{"formula": "O3SrZr", "sg": "No. 62", "xc": "SCAN", "magnetic moment [μB per atom]": 0.00}
{"formula": "FGdS", "sg": "No. 129", "xc": "HSE06", "magnetic moment [μB per atom]": 2.33}
{"formula": "Li2Mn2N3", "sg": "No. 12", "xc": "r2SCAN", "magnetic moment [μB per atom]": 0.00}
{"formula": "CsZn4Fe5S12", "sg": "P1", "xc": "r2SCAN", "magnetic moment [μB per atom]": 0.00}
{"formula": "TiSi2-type Ge2Ti", "xc": "BEEF-vdW", "magnetic moment [μB per atom]": 0.00}
{"formula": "Ga4Ru8Sn9", "sg": "No. 15", "xc": "r2SCAN", "magnetic moment [μB per atom]": 0.00}
{"formula": "GdAg2In", "sg": "Pm-3m", "xc": "HSE06", "magnetic moment [μB per atom]": 1.92}
{"formula": "Fe2PdPt", "sg": "No. 123", "xc": "r2SCAN", "magnetic moment [μB per atom]": 1.78}
{"formula": "N4NaTa2Ti", "sg": "No. 166", "xc": "r2SCAN", "magnetic moment [μB per atom]": 0.00}
{"formula": "FeNi9Pt2", "sg": "No. 123", "xc": "r2SCAN", "magnetic moment [μB per atom]": 0.89}
{"formula": "TiTe", "sg": "Pnma", "xc": "r2SCAN", "magnetic moment [μB per atom]": 0.00}
{"formula": "Ga3InNi4Y2", "sg": "No. 115", "xc": "r2SCAN", "magnetic moment [μB per atom]": 0.00}
{"formula": "Li4CrTi3S8", "sg": "Cm", "xc": "r2SCAN", "magnetic moment [μB per atom]": 0.00}
{"formula": "Ca2Cu2O5", "sg": "No. 15", "xc": "r2SCAN", "magnetic moment [μB per atom]": 0.00}
{"formula": "Se10Sn4V", "sg": "No. 12", "xc": "r²SCAN+D3(BJ)", "magnetic moment [μB per atom]": 0.07}
{"formula": "MnIr3", "sg": "P4/mmm", "xc": "PBEsol+SOC", "remark": "not the ground state", "magnetic moment [μB per atom]": 0.00}
{"formula": "V2MnRu3", "sg": "P4/mmm", "xc": "PBEsol+SOC", "remark": "not the ground state", "magnetic moment [μB per atom]": 0.72}
{"formula": "Se2SiTe2", "sg": "No. 4", "xc": "r²SCAN+rVV10", "magnetic moment [μB per atom]": 0.00}
{"formula": "Co2IrV2", "sg": "No. 127", "xc": "r2SCAN", "magnetic moment [μB per atom]": 0.00}
{"formula": "MnO4V2", "sg": "No. 14", "xc": "r²SCAN+U", "magnetic moment [μB per atom]": 0.00, "experimental value": "MnO4V2 (spinel, Fd-3m): saturation moment per atom 0.293 μB"}
{"formula": "FePt2Ni", "sg": "P4/mmm", "case": "-1.5% uniaxial strain along [001]", "xc": "r2SCAN", "magnetic moment [μB per atom]": 1.29}
{"formula": "Cr3Ga2Mo3", "sg": "No. 25", "xc": "r2SCAN", "magnetic moment [μB per atom]": 0.09}
{"formula": "Ti4Ta4Nb3", "sg": "C2/m", "xc": "r2SCAN", "magnetic moment [μB per atom]": 0.00}
{"formula": "MnSb2Sr", "sg": "No. 129", "xc": "r2SCAN", "magnetic moment [μB per atom]": 0.00}